Simulation summary

GGA-PBE run on Co4TiZrSi4 (C2/m) finished: volume of the conventional unit cell = 266.3 Å³, number of formula units Z = 2, volume per atom = 13.31 Å³
r2SCAN meta-GGA run on rhombohedral RuLaSr2O6 (R-3) finished: cell volume (hexagonal axes, Z = 3) = 443.4 Å³, volume per atom = 14.78 Å³
GGA-PBEsol run on FeB-type TiSi finished: unit cell volume = 116.4 Å³, number of atoms in the cell = 8
r2SCAN meta-GGA run on cubic Ta (Im-3m) finished: conventional cell volume = 36.34 Å³, number of atoms in the cell = 2, volume per atom = 18.17 Å³
SCAN run on cubic Ga3Ti (Pm-3m) finished: unit cell volume = 61.10 Å³, number of formula units Z = 1
PET-OMat-S (machine-learned potential) run on monoclinic NbHf2TiO8 (C2/m) finished: volume of the unit cell (24 atoms) = 291.2 Å³
r2SCAN+rVV10 run on monoclinic C13H22O2 (P21) finished: unit-cell volume = 563.9 Å³, number of atoms in the cell = 74
SCAN run on L12 LuPt3 (Pm-3m) finished: unit cell volume (4 atoms) = 64.84 Å³